BiCrHfO6 in P42nm; r2SCAN+U; Bi 6s orbital occupancy per atom: 1.0; band center ε_6s − E_VBM of occupied Bi states: -9.55 eV; Bi 6p orbital occupancy per atom: 1.1; band center ε_6p − E_VBM of occupied Bi states: -4.94 eV; Cr 3d orbital occupancy per atom: 4.0; band center ε_3d − E_VBM of occupied Cr states: -2.08 eV
Sr2IrAu3Ge4 in P-4m2; DFT (r2SCAN); Ir 5d orbital occupancy per atom: 8.2; band center ε_5d − EF of occupied Ir states: -2.62 eV; Au 5d orbital occupancy per atom: 9.6; band center ε_5d − EF of occupied Au states: -5.41 eV; Ge 4s orbital occupancy per atom: 1.6; band center ε_4s − EF of occupied Ge states: -8.80 eV
Fr2SnO3 in Cmcm; DFT (r2SCAN); Sn 5s orbital occupancy per atom: 0.7; band center ε_5s − E_VBM of occupied Sn states: -5.38 eV; Sn 5p orbital occupancy per atom: 1.0; band center ε_5p − E_VBM of occupied Sn states: -2.65 eV; O 2p orbital occupancy per atom: 5.1; band center ε_2p − E_VBM of occupied O states: -1.23 eV
Na2TeO3 in P21/c, #14; DFT (r2SCAN); Te 5s orbital occupancy per atom: 1.3; band center ε_5s − E_VBM of occupied Te states: -8.12 eV; Te 5p orbital occupancy per atom: 2.0; band center ε_5p − E_VBM of occupied Te states: -4.10 eV; O 2p orbital occupancy per atom: 5.1; band center ε_2p − E_VBM of occupied O states: -2.34 eV